First-principles data

DFT (PBEsol) gives trigonal scandium indium aluminum nitride (ScInAlN₃) (P3m1, #156) a unit cell volume (6 atoms) of 64.08 Å³. vdW-DF3-opt1 gives orthorhombic intermetallic AgAl (Pmma, #51) a unit cell volume (Z = 2) of 65.01 Å³. r2SCANh predicts that monoclinic lithium orthoborate (Li₃BO₃) (P2₁/c, #14) has a unit cell volume of 238.6 Å³ and a number of atoms in the cell of 28. vdW-DF2 gives PbSnSSe (C2/m) a unit cell volume of 484.4 Å³ and a number of atoms in the cell of 16. PET-OMat-S (machine-learned potential) predicts that rhombohedral Co₄GeSi (R3̄m, #166) has a unit cell volume (hexagonal axes) of 230.7 Å³ and a number of formula units Z of 3. DFT (r2SCAN) predicts that LaFe3O4 (Pm-3n) has a unit cell volume (Z = 2) of 195.5 Å³. DFT (PBEsol) predicts that orthorhombic barium copper oxide (Ba₂CuO₃) (Immm, #71) has a unit cell volume of 200.9 Å³ and a number of atoms in the cell of 12. DFT (PBE) predicts that trigonal sodium vanadium telluride (NaVTe₂) (P3̄m1, #164) has a unit cell volume of 106.4 Å³ and a number of atoms in the cell of 4. r2SCAN+U predicts that trigonal rubidium chromium vanadium oxide (Rb₃CrV₂O₈) (P3̄m1, #164) has a unit cell volume of 218.5 Å³, a number of formula units Z of 1 and a volume per atom of 15.61 Å³. DFT (PBEsol) gives hexagonal scandium copper silicide (ScCuSi) (P6̄2m, #189) a unit cell volume (Z = 3) of 135.0 Å³ and a volume per atom of 15.00 Å³. hybrid DFT (HSE06) gives rhombohedral gold indium tin antimonide (Au₂In₂SnSb) (R3m, #160) a unit cell volume (hexagonal axes, 18 atoms) of 447.0 Å³. PET-OMat-S (machine-learned potential) gives tetragonal CuAu₂SiTe₄ (I4̄, #82) a unit cell volume (Z = 2) of 461.4 Å³ and a volume per atom of 28.84 Å³. DFT (r2SCAN) predicts that cubic KPN₂ (Fd3̄m, #227) has a unit cell volume (32 atoms) of 408.5 Å³ and a volume per atom of 12.76 Å³. DFT (r2SCAN) gives tetragonal Ti₂AlCs₂BO₈ (I4̄2d, #122) a unit cell volume (Z = 4) of 981.7 Å³. DFT (r2SCAN) gives triclinic ScNaGeBr₃Cl₃ (P1, #1) a unit cell volume of 252.5 Å³ and a number of formula units Z of 1. DFT (PBEsol) predicts that monoclinic intermetallic Zn₂ScPd₂ (C2/m, #12) has a unit cell volume (10 atoms) of 154.5 Å³.